With r2SCAN+rVV10, we obtain for Be3TeS2 (Cmc21) a unit-cell volume (24 atoms) of 402.2 Å³.
Calculations on FePtPd6 (P4/mmm) with MACE-MPA-0 (machine-learned potential) yield a volume of the unit cell of 120.5 Å³, a number of formula units Z of 1 and a volume per atom of 15.06 Å³.
With vdW-DF3-opt2, we obtain for YSc3Ga2N6 (P2/m) a cell volume (12 atoms) of 137.2 Å³ and a volume per atom of 11.43 Å³.
Calculations on PtCuGaAl (F-43m) with SCAN yield a cell volume V (16 atoms) of 216.2 Å³.
Calculations on CsLaSiO4 (Pnma) with r2SCAN yield a cell volume V (Z = 4) of 444.6 Å³.
Calculations on Au3In (Pmmn) with r2SCAN yield a cell volume V of 147.2 Å³ and a number of atoms in the cell of 8.
Calculations on Cd5TeSe4 (I-4) with r2SCAN yield a unit cell volume of 600.6 Å³ and a number of atoms in the cell of 20.
Calculations on Sc2O2S (P-3m1) with HSE06 yield a unit cell volume (5 atoms) of 67.20 Å³ and a volume per atom of 13.44 Å³.
With PET-MAD-S 1.6 (machine-learned potential), we obtain for Sc3GaN4 (C2/m) a cell volume V of 174.1 Å³, a number of atoms in the cell of 16 and a volume per atom of 10.88 Å³.
With PBEsol, we obtain for Zn3AsBr3 (Pm) a unit cell volume of 188.6 Å³, a number of atoms in the cell of 7 and a volume per atom of 26.95 Å³.
With LDA, we obtain for SrCaTiPtO6 (I-4) a conventional cell volume (20 atoms) of 225.8 Å³ and a volume per atom of 11.29 Å³.
Calculations on CaGaAlTe4 (P4/nbm) with PBEsol yield a volume of the conventional unit cell of 420.2 Å³, a number of atoms in the cell of 14 and a volume per atom of 30.02 Å³.